r2SCAN+rVV10 predicts that NaV₆Se₈ (sodium vanadium selenide) in R3̄, #148 has a net magnetic moment of 0.00 μB per formula unit.